Computed values

We ran PBEsol+DMFT on yttrium cobalt aluminum silicide (Y3CoAl3Si2) (P-62m) and found that its maximum dynamically screened moment of a d shell in the paramagnetic state is 0.095 Bohr magnetons, its instantaneous d-shell moment (maximum over sites) is 1.410 Bohr magnetons and its quasi-particle mass in units of the bare band mass is 1.097. When samarium cobalt germanide (SmCoGe) (P4/nmm) is calculated with PBEsol+DMFT, the maximum dynamically screened moment of a d shell in the paramagnetic state is 0.270 Bohr magnetons, the instantaneous d-shell moment (maximum over sites) is 1.437 Bohr magnetons and the quasi-particle mass in units of the bare band mass is 1.304. We ran PBEsol+DMFT on the point defect B(i)[0] in tantalum vanadium nitride (Ta4VN5) (P-6m2) (simulation box of 40 atoms) and found that its maximum dynamically screened moment of a d shell in the paramagnetic state is 0.309 Bohr magnetons and its instantaneous d-shell moment (maximum over sites) is 1.740 Bohr magnetons. We ran PBEsol+DMFT on the point defect Va(N)[0] (next to 5 Ti and 1 V) in Ti2VCN2 (I4mm) (simulation box of 30 atoms) and found that its maximum dynamically screened moment of a d shell in the paramagnetic state is 0.584 Bohr magnetons and its instantaneous d-shell moment (maximum over sites) is 1.883 Bohr magnetons. We ran PBEsol+DMFT on indium chromium vanadium telluride (InCr3VTe8) (R3m) and found that its maximum dynamically screened moment of a d shell in the paramagnetic state is 3.373 Bohr magnetons and its instantaneous d-shell moment (maximum over sites) is 3.590 Bohr magnetons. We ran PBEsol+DMFT on AgFeZr2F11 (C2/m) and found that its maximum dynamically screened moment of a d shell in the paramagnetic state is 3.923 Bohr magnetons and its instantaneous d-shell moment (maximum over sites) is 3.933 Bohr magnetons. When calcium palladium oxide (CaPdO3) (P6_3/mmc) (under an applied pressure of 8 GPa) is calculated with PBEsol+DMFT, the maximum dynamically screened moment of a d shell in the paramagnetic state is 0.000 Bohr magnetons and the instantaneous d-shell moment (maximum over sites) is 1.102 Bohr magnetons. We ran PBEsol+DMFT on strontium manganese cadmium phosphide (SrMnCdP) (P4/nmm) and found that its maximum dynamically screened moment of a d shell in the paramagnetic state is 3.545 Bohr magnetons and its instantaneous d-shell moment (maximum over sites) is 3.696 Bohr magnetons. When Zr4TiTaN6 (Amm2) (+1% biaxial strain in the (100) plane) is calculated with PBEsol+DMFT, the maximum dynamically screened moment of a d shell in the paramagnetic state is 0.058 Bohr magnetons, the instantaneous d-shell moment (maximum over sites) is 1.420 Bohr magnetons and the quasi-particle mass in units of the bare band mass is 1.037. We ran PBEsol+DMFT on Y2CoAg intermetallic (P4/mmm) and found that its maximum dynamically screened moment of a d shell in the paramagnetic state is 0.501 Bohr magnetons and its instantaneous d-shell moment (maximum over sites) is 1.504 Bohr magnetons. We ran PBEsol+DMFT on Zr3Ti3GaSb2 (P-62m) and found that its maximum dynamically screened moment of a d shell in the paramagnetic state is 0.089 Bohr magnetons, its instantaneous d-shell moment (maximum over sites) is 1.645 Bohr magnetons and its quasi-particle mass in units of the bare band mass is 1.110. We ran PBEsol+DMFT on Co4Cu3Pd (P-6m2) and found that its maximum dynamically screened moment of a d shell in the paramagnetic state is 1.156 Bohr magnetons, its instantaneous d-shell moment (maximum over sites) is 1.706 Bohr magnetons and its quasi-particle mass in units of the bare band mass is 3.082. We ran PBEsol+DMFT on hafnium molybdenum zirconium nitride (HfMoZr4N6) (Pm) (+1.2% [001] uniaxial strain) and found that its maximum dynamically screened moment of a d shell in the paramagnetic state is 0.185 Bohr magnetons, its instantaneous d-shell moment (maximum over sites) is 1.633 Bohr magnetons and its quasi-particle mass in units of the bare band mass is 1.073. When MnSe2 (manganese diselenide) (P-3m1) (using the MnS2 cell parameters) is calculated with PBEsol+DMFT, the maximum dynamically screened moment of a d shell in the paramagnetic state is 3.243 Bohr magnetons and the instantaneous d-shell moment (maximum over sites) is 3.485 Bohr magnetons. We ran PBEsol+DMFT on CrBr2 (chromium(II) bromide) (Cmc2_1) (remark: not the ground state) and found that its maximum dynamically screened moment of a d shell in the paramagnetic state is 4.001 Bohr magnetons and its instantaneous d-shell moment (maximum over sites) is 4.059 Bohr magnetons. We ran PBEsol+DMFT on the point defect O(B) in terbium ruthenium boride (TbRu3B2) (P6/mmm) (O doping level: 16.7%) and found that its maximum dynamically screened moment of a d shell in the paramagnetic state is 0.096 Bohr magnetons and its instantaneous d-shell moment (maximum over sites) is 1.514 Bohr magnetons. When neodymium manganese rhenium germanide (Nd2MnReGe2) (P-4m2) is calculated with PBEsol+DMFT, the maximum dynamically screened moment of a d shell in the paramagnetic state is 2.781 Bohr magnetons and the instantaneous d-shell moment (maximum over sites) is 3.120 Bohr magnetons. We ran PBEsol+DMFT on Zr2PtPdGa2 intermetallic (P-6m2) and found that its maximum dynamically screened moment of a d shell in the paramagnetic state is 0.006 Bohr magnetons, its instantaneous d-shell moment (maximum over sites) is 0.798 Bohr magnetons and its quasi-particle mass in units of the bare band mass is 1.004. When tau-MnAl (P4/mmm) is calculated with PBEsol+DMFT, the maximum dynamically screened moment of a d shell in the paramagnetic state is 2.482 Bohr magnetons and the instantaneous d-shell moment (maximum over sites) is 2.904 Bohr magnetons. When Pd2Ni intermetallic (I4/mmm) is calculated with PBEsol+DMFT, the maximum dynamically screened moment of a d shell in the paramagnetic state is 0.736 Bohr magnetons and the instantaneous d-shell moment (maximum over sites) is 1.065 Bohr magnetons. When the point defect Cr(Mn) in MnCu2Ga intermetallic (Fm-3m) (1/8 substitution) is calculated with PBEsol+DMFT, the maximum dynamically screened moment of a d shell in the paramagnetic state is 3.696 Bohr magnetons and the instantaneous d-shell moment (maximum over sites) is 3.890 Bohr magnetons. We ran PBEsol+DMFT on double perovskite Pb2FeMoO6 and found that its maximum dynamically screened moment of a d shell in the paramagnetic state is 4.712 Bohr magnetons and its instantaneous d-shell moment (maximum over sites) is 4.741 Bohr magnetons. We ran PBEsol+DMFT on spinel ZnTi2O4 (+2% biaxial strain parallel to (111), zero out-of-plane strain) and found that its maximum dynamically screened moment of a d shell in the paramagnetic state is 0.477 Bohr magnetons, its instantaneous d-shell moment (maximum over sites) is 1.357 Bohr magnetons and its quasi-particle mass in units of the bare band mass is 1.836. We ran PBEsol+DMFT on chromium aluminum phosphide (Cr6AlP) (Pm-3) and found that its maximum dynamically screened moment of a d shell in the paramagnetic state is 0.158 Bohr magnetons and its instantaneous d-shell moment (maximum over sites) is 1.967 Bohr magnetons.